First-principles data

With DFT (r2SCAN), we obtain for Sn3PtS7Te (R3m) a cell volume (hexagonal axes) of 880.1 Å³ and a number of atoms in the cell of 36.
With PET-OMat-S (machine-learned potential), we obtain for RuNiSi$_{2}$ (P4mm) a cell volume (Z = 1) of 50.06 Å³.
With r2SCAN+rVV10, we obtain for Na2Bi4O7 (C2/c) a cell volume (Z = 4) of 942.8 Å³.
With DFT (r2SCAN), we obtain for Mg$_{2}$Ti$_{8}$N$_{11}$ (P-1) a cell volume of 206.2 Å³ and a number of formula units Z of 1.
With SOGGA, we obtain for CaYAg$_{2}$Sn$_{2}$ (P-3m1) a cell volume of 139.9 Å³ and a number of atoms in the cell of 6.
Calculations on V$_{2}$WSi$_{6}$ (C222) with hybrid DFT (HSE06) yield a cell volume of 228.8 Å³ and a number of formula units Z of 2.
Calculations on MoSTe (P6$_{3}$mc) with optB88-vdW yield a cell volume (6 atoms) of 132.7 Å³.
Calculations on TaNbTc$_{2}$ (Fm-3m) with DFT (r2SCAN) yield a cell volume of 255.7 Å³ and a number of atoms in the cell of 16.
Calculations on Nb5V2C3N4 (Imm2) with PET-OMAD-S (machine-learned potential) yield a cell volume (Z = 2) of 285.9 Å³.
Calculations on HfTa$_{2}$CN$_{2}$ (P3m1) with DFT (r2SCAN) yield a cell volume (6 atoms) of 66.90 Å³.
With hybrid DFT (HSE06), we obtain for BeHgPbSe$_{4}$ (I-4) a cell volume (14 atoms) of 377.9 Å³ and a volume per atom of 27.00 Å³.
With DFT (r2SCAN), we obtain for Sn$_{7}$P$_{4}$Br$_{4}$ (C2/m) a cell volume of 934.8 Å³, a number of formula units Z of 2 and a volume per atom of 31.16 Å³.